crystal; space group; system; theory; remark; result
Ga₃InPNSb₂; Pmm2; cell parameters taken from InGa₃PNAs₂; r2SCAN-L; -; density of states within about 0.2 eV of the Fermi level 0.186 states/eV per atom
Sr₆As₂NS; P2₁/c; -; HSE; -; theoretical band gap 0.0 eV
In3CrCl6; R-3c; -; r2SCAN+U+rVV10; -; site moments (Cr) 2.77 μB
BeZn₃O₄; Pmn2₁; temperature: 300 K; r²SCAN; -; "cubic forces at classical thermal displacements percent of harmonic 19; four phonon percent of heat carrying phonons scattering 6; tunnelling percent of conductivity 1"
Nb₂CuTe₄; C2/m; -; r²SCAN; -; "colour CIELAB (L*) 72; colour CIELAB (a*) -2; colour CIELAB (b*) -3; colour CIELAB (C*) 4"
MoO₂ (010) [P2₁/c]/LaSF (001) [P4/nmm] junction; -; -; r2SCAN+rVV10; this method failed a lab check: work of separation; work of separation 1.03 J/m²
CoNi3Fe2; P3m1; -; N12; -; theoretical band gap 0.0 eV
Ti₂MnZnO₆; R3; -; r2SCAN+U; -; "gap slope with pressure -18.0 meV/GPa; theoretical gap slope with log volume 3.21 eV; theoretical least direct gap slope with log volume 3.28 eV; log moment slope with log volume 0.08; hydrostatic bulk modulus 179 GPa"
K2AgSrCl5; Cmc21; -; r2SCAN+rVV10; -; theoretical least direct gap 3.53 eV
AlAu₄; Cmmm; -; HSE; -; density of states within about 0.2 eV of the Fermi level 0.244 states/eV per atom
Fe₄ScB₂; Cmmm; -; r²SCAN; -; "permittivity at 633 nm (ε1) -2.8; permittivity at 633 nm (ε2) 19"
Sn₃TeSe₂; P2₁/c; temperature: 300; r2SCAN+rVV10; -; "lattice thermal conductivity in its best direction at 300 K by the Boltzmann equation in r2SCAN 1.49 W/(m K); mean lattice thermal conductivity with one isotope of each element at 300 K by the Boltzmann equation in r2SCAN 1.05 W/(m K); share of the heat-carrying phonons' scattering that is by four-phonon collisions at 300 K by the Boltzmann equation in r2SCAN 14.0 %; free path beyond which half of the heat is carried at 300 K by the Boltzmann equation in r2SCAN 17.3 nm; lattice thermal conductivity along a at 300 K by the Boltzmann equation in r2SCAN 1.25 W/(m K); lattice thermal conductivity along b at 300 K by the Boltzmann equation in r2SCAN 0.63 W/(m K)"
La2CrC2; P42/mnm; -; r²SCAN; -; "resistivity times mean free path along worst axis 145 ×10⁻¹⁶ Ω m²; spin polarisation of current -47 %"
CuGe₂As₃; Imm2; -; r²SCAN; -; "shear modulus 41.8 GPa; Young's modulus 105 GPa; Poisson ratio 0.26; density 5.45 g/cm³; hydrostatic bulk modulus 72.0 GPa; universal anisotropy index 0.46"
PaFeAsO₅; C2/c; -; r2SCAN+U; -; "energy above hull 231 meV/atom; density 5.72 g/cm³; formation energy with spin-orbit coupling -2.331 eV/atom"
HgAg₂GeTe₂S₂; C2; N-on-S substitution; r2SCAN+rVV10 with HSE06 band edges; -; "transition level above valence band (0/-1) 0.13 eV; transition level below conduction band (0/-1) 0.73 eV"